## CaFe2Ni3 (P6/mmm, hexagonal), double counting: fixed, kelvin: 600
PBEsol+DMFT at 600 K with a fixed double counting, paramagnetic results
paramagnet's gap by DMFT: 0.0 eV
paramagnet's largest lasting local moment along one axis by DMFT: 2.37 μB
largest instantaneous local moment along one axis by DMFT: 2.61 μB

## KCo4S4 (Cmmm), double counting: fixed, kelvin: 600
PBEsol+DMFT at 600 K with a fixed double counting, paramagnetic results
paramagnet's gap by DMFT: 0.0 eV
mass enhancement by DMFT: 1.8
electronic heat capacity coefficient γ by DMFT, per formula unit: 63.3 mJ/(mol K²)
paramagnet's largest lasting local moment along one axis by DMFT: 0.7 μB
largest instantaneous local moment along one axis by DMFT: 1.64 μB

## YFeGe2 (Cmcm), double counting: fixed, kelvin: 600
PBEsol+DMFT at 600 K with a fixed double counting, paramagnetic results
paramagnet's gap by DMFT: 0.0 eV
mass enhancement by DMFT: 2.5
electronic heat capacity coefficient γ by DMFT, per formula unit: 27.3 mJ/(mol K²)
paramagnet's largest lasting local moment along one axis by DMFT: 1.4 μB
largest instantaneous local moment along one axis by DMFT: 2.14 μB

## TaFeSi (Pnma, orthorhombic), double counting: fixed, kelvin: 600
PBEsol+DMFT at 600 K with a fixed double counting, paramagnetic results
paramagnet's gap by DMFT: 0.0 eV
mass enhancement by DMFT: 2.2
electronic heat capacity coefficient γ by DMFT, per formula unit: 21.5 mJ/(mol K²)
paramagnet's largest lasting local moment along one axis by DMFT: 0.9 μB
largest instantaneous local moment along one axis by DMFT: 1.90 μB

## FeB3O6 (P6_3/m, hexagonal), double counting: following, kelvin: 600
PBEsol+DMFT at 600 K, paramagnetic results
paramagnet's gap by DMFT: 4.2 eV
paramagnet's largest lasting local moment along one axis by DMFT: 4.7 μB
largest instantaneous local moment along one axis by DMFT: 4.75 μB

## TiFe3Co8Al4 (Pm-3m, cubic), double counting: fixed, kelvin: 1200
PBEsol+DMFT at 1200 K with a fixed double counting, paramagnetic results
paramagnet's gap by DMFT: 0.0 eV
paramagnet's largest lasting local moment along one axis by DMFT: 2.4 μB
largest instantaneous local moment along one axis by DMFT: 2.69 μB

## TaFeB (P-62m)
PBEsol+DMFT at 600 K with a fixed double counting, paramagnetic results
paramagnet's gap by DMFT: 0.0 eV
mass enhancement by DMFT: 1.6
electronic heat capacity coefficient γ by DMFT, per formula unit: 6.5 mJ/(mol K²)
largest instantaneous local moment along one axis by DMFT: 1.77 μB
paramagnet's largest lasting local moment along one axis by DMFT: 0.5 μB

## CaFe2Si2 (I4/mmm), double counting: fixed, kelvin: 600
PBEsol+DMFT at 600 K with a fixed double counting, paramagnetic results
paramagnet's gap by DMFT: 0.0 eV
mass enhancement by DMFT: 2.5
electronic heat capacity coefficient γ by DMFT, per formula unit: 44.1 mJ/(mol K²)
paramagnet's largest lasting local moment along one axis by DMFT: 1.1 μB
largest instantaneous local moment along one axis by DMFT: 2.01 μB

## TaMnB3 (Cmcm), double counting: fixed, kelvin: 600
PBEsol+DMFT at 600 K with a fixed double counting, paramagnetic results
paramagnet's gap by DMFT: 0.0 eV
lasting local moment by DMFT: 1.6 μB
instantaneous local moment by DMFT: 2.40 μB

## Ba2CoInO5 (Imma, orthorhombic), double counting: following, kelvin: 600
PBEsol+DMFT at 600 K with no U on the anions, paramagnetic results
paramagnet's gap by DMFT: 0.6 eV
paramagnet's largest lasting local moment along one axis by DMFT: 3.4 μB
largest instantaneous local moment along one axis by DMFT: 3.46 μB

## HfFe4P2 (P4_2/mnm, tetragonal), double counting: fixed, kelvin: 600
PBEsol+DMFT at 600 K with a fixed double counting, paramagnetic results
paramagnet's gap by DMFT: 0.0 eV
paramagnet's largest lasting local moment along one axis by DMFT: 0.8 μB
largest instantaneous local moment along one axis by DMFT: 1.94 μB

## LaCo3 (P6_3/mmc, hexagonal), double counting: fixed, kelvin: 600
PBEsol+DMFT at 600 K with a fixed double counting, paramagnetic results
paramagnet's gap by DMFT: 0.0 eV
mass enhancement by DMFT: 2.4
electronic heat capacity coefficient γ by DMFT, per formula unit: 71.0 mJ/(mol K²)
paramagnet's largest lasting local moment along one axis by DMFT: 0.9 μB
largest instantaneous local moment along one axis by DMFT: 1.63 μB

## CoRhO4 (P2/m), double counting: fixed, kelvin: 600
PBEsol+DMFT at 600 K with a fixed double counting, paramagnetic results
paramagnet's gap by DMFT: 0.0 eV
mass enhancement by DMFT: 1.5
electronic heat capacity coefficient γ by DMFT, per formula unit: 22.5 mJ/(mol K²)
paramagnet's largest lasting local moment along one axis by DMFT: 0.5 μB
largest instantaneous local moment along one axis by DMFT: 1.47 μB

## LaTiO3 (Imma, orthorhombic), double counting: following, kelvin: 600
PBEsol+DMFT at 600 K, paramagnetic results
paramagnet's gap by DMFT: 0.0 eV
mass enhancement by DMFT: 2.3
electronic heat capacity coefficient γ by DMFT, per formula unit: 15.1 mJ/(mol K²)
paramagnet's largest lasting local moment along one axis by DMFT: 0.6 μB
largest instantaneous local moment along one axis by DMFT: 1.34 μB
experiment: LaTiO3 (phase not stated): band gap 0.2 eV (antiferromagnetic insulating state, below 125 K)

## ScFeC2 (P4/nmm, tetragonal), double counting: fixed, kelvin: 600
PBEsol+DMFT at 600 K with a fixed double counting, paramagnetic results
paramagnet's gap by DMFT: 0.0 eV
mass enhancement by DMFT: 2.2
electronic heat capacity coefficient γ by DMFT, per formula unit: 19.9 mJ/(mol K²)
lasting local moment by DMFT: 0.9 μB
instantaneous local moment by DMFT: 1.96 μB

## LaMn2B2 (I4/mmm, tetragonal), double counting: fixed, kelvin: 600
PBEsol+DMFT at 600 K with a fixed double counting, paramagnetic results
paramagnet's gap by DMFT: 0.0 eV
mass enhancement by DMFT: 2.4
electronic heat capacity coefficient γ by DMFT, per formula unit: 36.9 mJ/(mol K²)
paramagnet's largest lasting local moment along one axis by DMFT: 1.2 μB
largest instantaneous local moment along one axis by DMFT: 2.29 μB